DFT results

Task: estimate the DFT (r2SCAN) result for V6GaAl2 intermetallic [P-1].
Answer: ρλ along the worst axis 24.9 ×10⁻¹⁶ Ω m²

Q: What does DFT (r2SCAN) give for Ba3Sr4Mg intermetallic [P4/mmm]?
A: The ρλ along the worst axis is 118 ×10⁻¹⁶ Ω m² and the transport spin polarization is 14 %.

Task: estimate the DFT (r2SCAN) result for LaEuAu2 intermetallic [P21/m].
Answer: ρλ along the worst axis 27.4 ×10⁻¹⁶ Ω m²

Q: What does DFT (r2SCAN) give for lanthanum palladium aluminum germanide (La2Pd4Al3Ge) [P-4m2]?
A: The ρλ along the worst axis is 33.4 ×10⁻¹⁶ Ω m².

Task: estimate the DFT (r2SCAN) result for La2ZrAg intermetallic [P4/mmm].
Answer: ρλ along the worst axis 21.7 ×10⁻¹⁶ Ω m²

Task: estimate the DFT (r2SCAN) result for Pd4Pt2Zn intermetallic [C2/m].
Answer: ρλ along the worst axis 13.5 ×10⁻¹⁶ Ω m²

Q: What does DFT (r2SCAN) give for yttrium nickel gold boride (YNi3AuB) [P6/mmm]?
A: The ρλ along the worst axis is 15.5 ×10⁻¹⁶ Ω m².

Q: What does DFT (r2SCAN) give for Ni5SnGe [P4/mmm]?
A: The ρλ along the worst axis is 30.7 ×10⁻¹⁶ Ω m².

Q: What does DFT (r2SCAN) give for tantalum nickel boride (TaNi2B4) [Immm]?
A: The ρλ along the worst axis is 27.6 ×10⁻¹⁶ Ω m².

Task: estimate the DFT (r2SCAN) result for CaPd4In2Al intermetallic [R-3m].
Answer: ρλ along the worst axis 18.9 ×10⁻¹⁶ Ω m²

Task: estimate the DFT (r2SCAN) result for Ti3TaMn2 [P4/mmm].
Answer: ρλ along the worst axis 22.2 ×10⁻¹⁶ Ω m² and transport spin polarization -14 %

Q: What does DFT (r2SCAN) give for CaAu4ZnIn2 intermetallic [R-3m]?
A: The ρλ along the worst axis is 20.9 ×10⁻¹⁶ Ω m².